W5Si3(101) (I4/mcm) deposited on PrHg(111) (Pm-3m); r2SCAN+rVV10; interface separation energy: 2.99 J/m²; minimum interfacial distance: 2.77 Å; contact potential difference Φ(W5Si3) − Φ(PrHg): 2.00 eV
Ta(100) (Im-3m) deposited on Y6WO12(01-12) (R-3); r2SCAN+rVV10 (remark: this method failed a lab check: work of separation); interface separation energy: 1.78 J/m²
Fm-3m CaF2(110) on P21/c Ca3WO6(001); r2SCAN+rVV10; interface separation energy: 1.03 J/m²; minimum interfacial distance: 2.21 Å; dipole-induced potential shift at the interface: -0.206 eV
Ag(111) (Fm-3m) deposited on Cu3Ge(001) (Pmmn); r2SCAN+rVV10; interface separation energy: 2.11 J/m²; minimum interfacial distance: 2.63 Å; contact potential difference Φ(Ag) − Φ(Cu3Ge): -0.122 eV
Ta2C(01-11) (P-3m1) deposited on Ti(10-10) (P63/mmc); r2SCAN+rVV10; interface separation energy: 4.47 J/m²; minimum interfacial distance: 2.15 Å; contact potential difference Φ(Ta2C) − Φ(Ti): 0.58 eV
bilayer Cd(OH)2; r2SCAN+rVV10; separation work: 0.565 J/m²; interlayer shear stiffness: 47.6 GPa/nm; vertical distance between the layers' facing surface atoms: 0.441 Å
Cu2ZnSiS4(010) (Pmn21) deposited on GeTe(111) (Fm-3m); r2SCAN+rVV10; interface separation energy: 0.37 J/m²; minimum interfacial distance: 2.42 Å; dipole-induced potential shift at the interface: 0.05 eV
RuAl(110) on B-ended ScB2(11−21) (aluminium diboride structure); r2SCAN+rVV10; work of interfacial separation per unit area: 4.20 J/m²; interfacial work of adhesion (bounded above by 2γ of the metal): 4.20 J/m²; contact angle: 56 deg; equilibrium interface separation deq: 1.64 Å